Compound, Space group, Method, Constant-pressure heat capacity at 300 K from a machine-learning potential [J/(mol K)]
TaNbN2, P-6m2, "a learned potential, quasi-harmonic to first order, at constant pressure, without any electrons' part, on a structure that the potential relaxed and DFT didn't", 73.2
Sc2GeS5, P-1, "a learned potential, quasi-harmonic to first order, at constant pressure, without any electrons' part, on a structure that the potential relaxed and DFT didn't", 177.6
La8CN6, Fm-3m, "a learned potential, quasi-harmonic to first order, at constant pressure, on a structure that the potential relaxed and DFT didn't", 348
Mg2Ge3O8, C2/m, "a learned potential, quasi-harmonic to first order, at constant pressure, without any electrons' part, on a structure that the potential relaxed and DFT didn't", 226